Q: What does PBE give for titanium orthosilicate (space group F-43m, cubic)?
A: The conventional cell volume is 502.3 Å³ and the number of formula units Z is 4.